Computed values

With PBEsol+DMFT, we obtain for Zr$_{2}$IrRu$_{3}$ intermetallic (R$\bar{3}$m) an electronic specific heat coefficient of 24.720 mJ/(mol K²).
Calculations on Ti$_{5}$Zn$_{2}$Sn intermetallic (I4/mmm) with DFT (r2SCAN) yield a hull distance of 25 meV atom⁻¹, a cohesive energy per atom of 3.98 eV per atom, a DOS at the Fermi level of 0.64 per eV per atom, a bare electronic specific heat coefficient γ of 12.08 mJ/(mol K²), a density ρ of 6.04 g/cm³ and a SOC-corrected formation energy of -0.278 eV per atom.
Calculations on Mn$_{2}$FeZn intermetallic (P4mm) with DFT (r2SCAN) yield a hull distance of 79 meV atom⁻¹, a cohesive energy per atom of 3.14 eV per atom, a DOS at the Fermi level of 0.49 per eV per atom, a bare electronic specific heat coefficient γ of 4.68 mJ/(mol K²) and a density ρ of 7.06 g/cm³.
With DFT (r2SCAN), we obtain for Sc$_{6}$Ge$_{2}$P$_{3}$Se (C2/m) a hull distance of 70 meV atom⁻¹, a cohesive energy per atom of 5.14 eV per atom, a DOS at the Fermi level of 0.26 per eV per atom, a bare electronic specific heat coefficient γ of 7.4 mJ/(mol K²) and a density ρ of 4.11 g/cm³.
With DFT (r2SCAN), we obtain for TiV$_{2}$Al intermetallic (P4/mmm) a hull distance of 90 meV atom⁻¹, a cohesive energy per atom of 4.60 eV per atom, a DOS at the Fermi level of 0.73 per eV per atom, a bare electronic specific heat coefficient γ of 6.92 mJ/(mol K²) and a density ρ of 4.85 g/cm³.
Calculations on CoC2N4H2 (Pnnm) with DFT (r2SCAN) yield a C$_{V}$ at 50 K of 17.1 J/(mol K), a C$_{V}$ at 100 K of 53.1 J/(mol K), a C$_{V}$ at 200 K of 100.8 J/(mol K), a C$_{V}$ at 298 K of 127.8 J/(mol K), a C$_{V}$ at 600 K of 167.4 J/(mol K) and a C$_{V}$ at 1000 K of 190.8 J/(mol K).
With r²SCAN+rVV10, we obtain for the barium gold selenide Ba$_{2}$AuSe (Cmcm) a hull distance of 56 meV atom⁻¹, a cohesive energy per atom of 4.26 eV per atom, a DOS at the Fermi level of 0.66 per eV per atom, a bare electronic specific heat coefficient γ of 6.20 mJ/(mol K²), a density ρ of 6.56 g/cm³ and a SOC-corrected formation energy of -1.518 eV per atom.
With DFT (r2SCAN), we obtain for Y5Cu2Bi (I4/mcm) a hull distance of 2 meV atom⁻¹, a cohesive energy per atom of 4.25 eV per atom, a DOS at the Fermi level of 0.95 per eV per atom, a bare electronic specific heat coefficient γ of 17.92 mJ/(mol K²), a density ρ of 6.26 g/cm³ and a SOC-corrected formation energy of -0.400 eV per atom.